Computed values

We ran r2SCAN on ThYZr (I4mm, #107) and found that its cell volume (6 atoms) is 174.7 Å³.
When NiAs-type niobium monosulfide is calculated with AM05, the cell volume (Z = 2) is 60.67 Å³ and the volume per atom is 15.17 Å³.
When CRhTi₃ (Imma, #74) is calculated with r2SCAN, the cell volume is 280.6 Å³ and the number of atoms in the cell is 20.
We ran LAK on marcasite-type ruthenium diantimonide and found that its cell volume (6 atoms) is 136.1 Å³.
When O₂SbSm₂ (I4/mmm, #139) is calculated with PBEsol, the cell volume is 202.1 Å³ and the number of formula units Z is 2.
We ran SevenNet-0 (machine-learned potential) on HfNZr₂ (Cmc2₁, #36) and found that its cell volume is 293.3 Å³ and its number of atoms in the cell is 16.
When TlBrCl (Fmm2) is calculated with HSEsol, the cell volume is 850.1 Å³ and the number of atoms in the cell is 24.
We ran r2SCAN on vacancy-ordered double perovskite cesium hafnium bromide and found that its cell volume (36 atoms) is 1321 Å³.